Calculated properties

We ran r2SCAN+rVV10 on a film of PdTe(10-10) on cubic TaN(100) and found that its work of separation per unit area is 1.28 J m⁻², its shortest nearest-neighbour distance across the interface is 2.75 Å and its contact potential across the interface is 1.79 eV.
When Fm-3m Li2O(111) on R-3m GeSb2Te4(0001) is calculated with r2SCAN+rVV10, the work of separation per unit area is 0.29 J m⁻², the shortest nearest-neighbour distance across the interface is 2.87 Å and the interface dipole (ID) is -0.54 eV.
We ran r2SCAN+rVV10 on a film of NbRh3(111) on Rh(111) and found that its work of separation per unit area is 5.46 J m⁻², its shortest nearest-neighbour distance across the interface is 2.68 Å and its contact potential across the interface is -0.0652 eV.
We ran r2SCAN+rVV10 on Mg(0001) on a matlockite-type LaOCl(001) substrate (remark: this method failed a lab check: a work of adhesion's change between two substrates) and found that its interface separation energy is 0.220 J m⁻², its work of adhesion W_ad (at most 2γ_metal) is 0.225 J m⁻² and its Young contact angle θ_Y is 131 deg.
We ran r2SCAN+rVV10 on a film of Au(111) on ZrH2(101) and found that its work of separation per unit area is 2.33 J m⁻², its shortest nearest-neighbour distance across the interface is 2.44 Å and its contact potential across the interface is 1.40 eV.
We ran r2SCAN+rVV10 on a film of FePt(100) on Al2TiO5(011) (remark: this method failed a lab check: work of separation) and found that its work of separation per unit area is 0.75 J m⁻².
We ran r2SCAN+rVV10 on a film of MgF2(110) on cubic LaAlO3(110) and found that its work of separation per unit area is 1.32 J m⁻², its shortest nearest-neighbour distance across the interface is 1.84 Å and its interface dipole (ID) is 0.80 eV.
We ran r2SCAN+rVV10 on a film of CeO2(110) on Sb2S3(100) and found that its work of separation per unit area is 0.445 J m⁻², its shortest nearest-neighbour distance across the interface is 2.27 Å and its interface dipole (ID) is -1.39 eV.
When a film of WS2(0001) on WSe2(0001) is calculated with r2SCAN+rVV10, the work of separation per unit area is 0.381 J m⁻², the shortest nearest-neighbour distance across the interface is 3.62 Å and the interface dipole (ID) is 0.135 eV.
We ran r2SCAN+rVV10 on P42/nmc ZrO2(001) on F-43m ScNiSb(110), fit 2 and found that its work of separation per unit area is 1.76 J m⁻², its shortest nearest-neighbour distance across the interface is 1.96 Å and its interface dipole (ID) is 0.0642 eV.
When Al(001) on an Al-terminated aluminium diboride-type AlB2(10−14) substrate is calculated with r2SCAN+rVV10, the interface separation energy is 1.97 J m⁻², the work of adhesion W_ad (at most 2γ_metal) is 1.97 J m⁻², the Young contact angle θ_Y is 50 deg and the equilibrium interfacial distance d_0 is 1.63 Å.
When a film of PtSb(10-11) on ZrS3(001) is calculated with r2SCAN+rVV10 (remark: this method failed a lab check: work of separation), the work of separation per unit area is 0.68 J m⁻².
We ran r2SCAN+rVV10 on C2/c Cu6Sn5(100) on Fm-3m Li2Se(110) (remark: this method failed a lab check: work of separation) and found that its work of separation per unit area is 0.65 J m⁻².
When Fm-3m Rh(110) on Fm-3m NiSi2(110) is calculated with r2SCAN+rVV10, the work of separation per unit area is 4.60 J m⁻², the shortest nearest-neighbour distance across the interface is 2.42 Å and the contact potential across the interface is -0.155 eV.
When a film of ScAl3N4(010) [wurtzite (11-20)] on PtF4(110) is calculated with r2SCAN+rVV10, the work of separation per unit area is 2.79 J m⁻², the shortest nearest-neighbour distance across the interface is 1.72 Å and the interface dipole (ID) is -4.21 eV.
When a film of Ra(110) on InAs(110) is calculated with r2SCAN+rVV10 (remark: this method failed a lab check: work of separation), the work of separation per unit area is 1.21 J m⁻².
We ran r2SCAN+rVV10 on a film of CuS2(100) on MgO(100) (remark: this method failed a lab check: work of separation) and found that its work of separation per unit area is 0.452 J m⁻².
We ran r2SCAN+rVV10 on I4mm Pb2ZrTiO6(100) [perovskite (110)] on Pnma LaScO3(100) and found that its work of separation per unit area is 2.85 J m⁻², its shortest nearest-neighbour distance across the interface is 2.00 Å and its interface dipole (ID) is 0.483 eV.
When a film of Li(100) on TaN(10-10) (P-6m2), lattice match 3 is calculated with r2SCAN+rVV10, the work of separation per unit area is 1.77 J m⁻², the shortest nearest-neighbour distance across the interface is 1.90 Å and the contact potential across the interface is -2.40 eV.
When a film of SrF2(111) on SrIn2P2(0001) is calculated with r2SCAN+rVV10, the work of separation per unit area is 0.409 J m⁻², the shortest nearest-neighbour distance across the interface is 3.30 Å and the interface dipole (ID) is -0.263 eV.
We ran r2SCAN+rVV10 on Fm-3m Ag(100) on P-62m TaN(11-20), fit 2 and found that its work of separation per unit area is 1.27 J m⁻², its shortest nearest-neighbour distance across the interface is 2.21 Å and its contact potential across the interface is -0.843 eV.
We ran r2SCAN+rVV10 on P63/mmc Zr(10-11) on I41/amd ZrSiO4(100) (remark: this method failed a lab check: work of separation) and found that its work of separation per unit area is 1.81 J m⁻².
When a film of MgCl2(0001) on Ca2Pt3O8(0001) is calculated with r2SCAN+rVV10, the work of separation per unit area is 0.289 J m⁻², the shortest nearest-neighbour distance across the interface is 3.17 Å and the interface dipole (ID) is 0.0288 eV.
When a film of rhombohedral Ga2O3(01-12) on ScNbO4(010) is calculated with r2SCAN+rVV10, the work of separation per unit area is 2.03 J m⁻², the shortest nearest-neighbour distance across the interface is 1.98 Å and the interface dipole (ID) is 0.71 eV.
We ran r2SCAN+rVV10 on a film of CsBr(100) on Si(100) and found that its work of separation per unit area is 0.575 J m⁻², its shortest nearest-neighbour distance across the interface is 2.39 Å and its interface dipole (ID) is -0.553 eV.
We ran r2SCAN+rVV10 on Cd(0001) on a TaN(10−10) (tungsten carbide type) substrate and found that its interface separation energy is 0.95 J m⁻², its work of adhesion W_ad (at most 2γ_metal) is 0.92 J m⁻², its Young contact angle θ_Y is 0 deg and its equilibrium interfacial distance d_0 is 2.63 Å.
We ran r2SCAN+rVV10 on I4/mmm Pt2Si(100) on Pm-3m NbO(100) and found that its work of separation per unit area is 3.72 J m⁻², its shortest nearest-neighbour distance across the interface is 2.63 Å and its contact potential across the interface is 1.87 eV.
We ran r2SCAN+rVV10 on a film of AlF3(10-14) on ScVO4(101) and found that its work of separation per unit area is 1.00 J m⁻², its shortest nearest-neighbour distance across the interface is 1.81 Å and its interface dipole (ID) is 2.94 eV.
We ran r2SCAN+rVV10 on a film of Ti2C(100) on LaMg2(100) and found that its work of separation per unit area is 2.22 J m⁻², its shortest nearest-neighbour distance across the interface is 2.86 Å and its contact potential across the interface is 0.265 eV.
When a film of Au(110) on Nb(110) is calculated with r2SCAN+rVV10, the work of separation per unit area is 4.02 J m⁻², the shortest nearest-neighbour distance across the interface is 2.74 Å and the contact potential across the interface is 0.325 eV.
We ran r2SCAN+rVV10 on a film of V2C(110) on ZnAl2S4(110) (remark: this method failed a lab check: work of separation) and found that its work of separation per unit area is 2.79 J m⁻².
When a film of Ag(100) on KHgF3(100) is calculated with r2SCAN+rVV10 (remark: this method failed a lab check: work of separation), the work of separation per unit area is 1.58 J m⁻².